At the vdW-DF-C09 level, WMoO6 in No. 6 shows a conventional cell volume of 98.03 Å³ and a number of formula units Z of 1.

At the DFT-r2SCAN level, Co5O4(PO4) in No. 119 shows a conventional cell volume (28 atoms) of 279.2 Å³.

At the DFT-r2SCAN level, LiTi6C5O2 in No. 166 shows a conventional cell volume (hexagonal axes) of 414.5 Å³, a number of atoms in the cell of 42 and a volume per atom of 9.870 Å³.

At the PET-OMat-S (machine-learned potential) level, alpha-SrSi2 shows a conventional cell volume of 282.3 Å³ and a number of formula units Z of 4.

At the vdW-DF level, Al2S3 in P3m1 shows a conventional cell volume of 105.6 Å³, a number of formula units Z of 1 and a volume per atom of 21.12 Å³.

At the DFT-r2SCAN level, Ga4Al2N5Sb in No. 156 shows a conventional cell volume of 165.3 Å³ and a number of formula units Z of 1.

At the DFT-HSE06 level, NaHTe in P21/m shows a conventional cell volume of 145.9 Å³ and a number of atoms in the cell of 6.

At the DFT-PBEsol level, InBNP in No. 156 shows a conventional cell volume (4 atoms) of 54.84 Å³.

At the DFT-PBE level, InAl4Sb5 in No. 160 shows a conventional cell volume (hexagonal axes) of 948.7 Å³ and a number of formula units Z of 3.

At the DFT-r2SCAN level, Rb2Sb2TeSe3 in No. 1 shows a conventional cell volume of 312.2 Å³ and a number of formula units Z of 1.

According to DFT-r2SCAN, CaTa2O6 in No. 60 has a conventional cell volume (36 atoms) of 454.3 Å³.

According to DFT-r2SCAN, RbMnFeS3 in No. 12 has a conventional cell volume (Z = 4) of 600.5 Å³.

At the DFT-r2SCAN level, BiAlO3 in R3m shows a conventional cell volume (hexagonal axes, 15 atoms) of 168.3 Å³ and a volume per atom of 11.22 Å³.

According to DFT-r2SCAN, Na3VO4 in No. 31 has a conventional cell volume (Z = 2) of 234.1 Å³.

According to DFT-PBE, AgBaPrSe3 in No. 63 has a conventional cell volume (Z = 4) of 696.5 Å³.

According to PBE+U, CaLuCrO4 in No. 63 has a conventional cell volume of 338.0 Å³, a number of atoms in the cell of 28 and a volume per atom of 12.07 Å³.

According to DFT-PBE, NiGa4Al in I4/mcm has a conventional cell volume (24 atoms) of 388.1 Å³.

According to DFT-r2SCAN, LiTmF4 in No. 88 has a conventional cell volume (Z = 4) of 273.1 Å³ and a volume per atom of 11.38 Å³.

According to LAK, cubic Laves phase NbCr2 has a conventional cell volume of 342.8 Å³ and a number of formula units Z of 8.

According to DFT-r2SCAN, VCoPd5Te2 in No. 107 has a conventional cell volume of 319.5 Å³ and a number of formula units Z of 2.

According to SevenNet-0 (machine-learned potential), Pt2Zn2Si in P-3m1 has a conventional cell volume (Z = 1) of 81.12 Å³ and a volume per atom of 16.22 Å³.

According to HSEsol, ordered Hf0.5Ti0.5O2 in No. 6 has a conventional cell volume of 59.94 Å³ and a number of atoms in the cell of 6.

According to r2SCAN+rVV10, Mg4Se3S in R3m has a conventional cell volume (hexagonal axes) of 602.9 Å³ and a number of formula units Z of 3.

At the DFT-r2SCAN level, Rb2WF6 in No. 164 shows a conventional cell volume (Z = 1) of 149.8 Å³.

At the PBE+D3 level, Sn3ZnO4 in No. 38 shows a conventional cell volume (Z = 2) of 289.8 Å³.

At the GAM level, Nb10CuRh in C2/m shows a conventional cell volume of 418.9 Å³ and a number of formula units Z of 2.

At the DFT-r2SCAN level, Hg4TeSeS2 in No. 8 shows a conventional cell volume of 467.2 Å³, a number of formula units Z of 2 and a volume per atom of 29.20 Å³.

According to DFT-HSE06, BiB3O6 in C2 has a conventional cell volume of 634.0 Å³ and a number of atoms in the cell of 40.

At the r2SCAN+rVV10 level, MgAuInSe2 in P3m1 shows a conventional cell volume of 132.8 Å³ and a number of formula units Z of 1.

At the DFT-HSE06 level, Cs2HgPdCl6 in I4/mmm shows a conventional cell volume (20 atoms) of 637.8 Å³.

According to DFT (LDA), GaAlNP in No. 156 has a conventional cell volume (8 atoms) of 118.6 Å³.

At the DFT-PBEsol level, Sr2AuP in No. 160 shows a conventional cell volume (hexagonal axes) of 366.6 Å³ and a number of atoms in the cell of 12.